Simulation summary

| compound | functional | remark | result |
|---|---|---|---|
| I4/mcm CuAl2(110) on P63/mmc MoTe2(0001) | r2SCAN+rVV10 | this method failed a lab check: work of separation | interfacial work of separation 0.52 J m⁻² |
| SrSn$_{2}$As$_{2}$(0001)/cubic HfO$_{2}$(111) | r2SCAN+rVV10 | this method failed a lab check: work of separation | interfacial work of separation 0.311 J m⁻² |
| AgCu$_{2}$PS$_{4}$(010)/KPrS$_{2}$(0001) | r2SCAN+rVV10 | - | interfacial work of separation 0.211 J m⁻²; shortest distance across the interface 3.23 Å; interfacial dipole 1.23 eV |
| WSi$_{2}$(110)/CaMg$_{2}$N$_{2}$(0001) | r2SCAN+rVV10 | this method failed a lab check: work of separation | interfacial work of separation 1.46 J m⁻² |
| CdO(100)/Ge(111) | r2SCAN+rVV10 | - | interfacial work of separation 1.61 J m⁻²; shortest distance across the interface 1.84 Å |
| ScPd$_{3}$(100)/Ba$_{2}$In$_{2}$O$_{5}$(100) | r2SCAN+rVV10 | this method failed a lab check: work of separation | interfacial work of separation 2.74 J m⁻² |
| Au(111)/Cu$_{3}$Al(021), coincidence cell 4 | r2SCAN+rVV10 | - | interfacial work of separation 2.77 J m⁻²; shortest distance across the interface 2.54 Å; CPD 0.470 eV |
| 1T'-MoTe$_{2}$(001)/Tm(0001) | r2SCAN+rVV10 | - | interfacial work of separation 2.32 J m⁻²; shortest distance across the interface 2.95 Å; CPD 1.41 eV |